First-principles data

[r²SCAN+rVV10] Ag1 Bi2 S3 Te1 in No. 166: closest Ag–S contact distance = 2.47 Å, closest Bi–S contact distance = 2.78 Å, closest Ag–Te contact distance = 2.90 Å
[r2SCAN] Pd1 Ru1 Ti4 in No. 123: closest Ti–Ru contact distance = 2.65 Å, closest Ti–Pd contact distance = 2.73 Å
[r²SCAN+rVV10] Ac1 H2 I3 in No. 12: shortest H–H distance = 0.75 Å, closest Ac–I contact distance = 3.28 Å
[r2SCAN] Ag1 Au2 Zn1 in No. 123: closest Au–Zn contact distance = 2.70 Å, closest Ag–Au contact distance = 2.92 Å
[r2SCAN] sodalite-type Mg4P6N12S: closest P–N contact distance = 1.63 Å, closest Mg–N contact distance = 2.07 Å, closest Mg–S contact distance = 2.46 Å
[r²SCAN+rVV10] Cr4 Te8 Ti1 in No. 164: closest Cr–Te contact distance = 2.73 Å, closest Ti–Te contact distance = 2.77 Å
[r2SCAN] Ba8 Ge1 Sn2 in No. 12: closest Ba–Ge contact distance = 3.40 Å, closest Ba–Sn contact distance = 3.58 Å
[r²SCAN+U+rVV10] VF3·3H2O in No. 160: closest O–H contact distance = 0.99 Å, closest H–F contact distance = 1.60 Å, closest V–F contact distance = 1.93 Å
[r2SCAN] Ni3 Pt2 Rh1 in No. 123: closest Ni–Rh contact distance = 2.58 Å, closest Ni–Pt contact distance = 2.61 Å
[r2SCAN] Ni2 Rh1 Zn1 in No. 65: shortest Ni–Ni distance = 2.56 Å, closest Rh–Zn contact distance = 2.56 Å
[r²SCAN+rVV10] Ag2PbPuCl8 in P-1: closest Pu–Cl contact distance = 2.62 Å, closest Ag–Cl contact distance = 2.63 Å, closest Pb–Cl contact distance = 2.78 Å
[r2SCAN] Co1 Sc1 Zn3 in No. 2: closest Co–Zn contact distance = 2.40 Å, closest Sc–Co contact distance = 2.53 Å
[r2SCAN] Au7 Ca1 Ga2 Sn2 in No. 65: closest Au–Ga contact distance = 2.65 Å, closest Au–Sn contact distance = 2.77 Å, closest Ca–Au contact distance = 3.02 Å
[r2SCAN] Li6Hf2ZrN6 in P-31m: closest Li–N contact distance = 2.06 Å, closest Hf–N contact distance = 2.23 Å, closest Zr–N contact distance = 2.24 Å
[r²SCAN+U+rVV10] Cl4 F2 Rb2 W1 in No. 12: closest W–F contact distance = 1.94 Å, closest W–Cl contact distance = 2.41 Å, closest Rb–F contact distance = 2.84 Å
[r2SCAN] Ca2FeZnN in P4/mmm: closest Fe–N contact distance = 1.84 Å, closest Ca–N contact distance = 2.51 Å, closest Ca–Zn contact distance = 3.11 Å
[r2SCAN] Ti5SnN in Immm: closest Ti–N contact distance = 2.01 Å, closest Ti–Sn contact distance = 2.87 Å
[r²SCAN+rVV10] Bi2 Hg1 K2 Rb2 in No. 166: closest Hg–Bi contact distance = 2.74 Å, closest K–Bi contact distance = 3.52 Å, closest Rb–Bi contact distance = 3.81 Å
[r2SCAN] Cu1 Mg1 Pm1 Se3 in No. 11: closest Cu–Se contact distance = 2.46 Å, closest Mg–Se contact distance = 2.66 Å, closest Pm–Se contact distance = 2.95 Å
[r²SCAN+rVV10] Be1 Cs1 Lu1 Se3 in No. 63: closest Be–Se contact distance = 2.23 Å, closest Lu–Se contact distance = 2.75 Å, closest Cs–Se contact distance = 3.59 Å
[r2SCAN] Ga4 Ni3 in No. 230: closest Ni–Ga contact distance = 2.44 Å
[r²SCAN+rVV10] Ba2CePaP4 in P2/m: closest Pa–P contact distance = 2.77 Å, closest Ce–P contact distance = 2.93 Å, closest Ba–P contact distance = 3.20 Å
[r²SCAN+rVV10] Cl8 Cs1 Li1 Tl2 in No. 155: closest Tl–Cl contact distance = 2.45 Å, closest Li–Cl contact distance = 2.66 Å, closest Cs–Cl contact distance = 3.71 Å
[r2SCAN] In1 Ir5 Nb4 in No. 123: closest Nb–Ir contact distance = 2.75 Å, closest Ir–In contact distance = 2.85 Å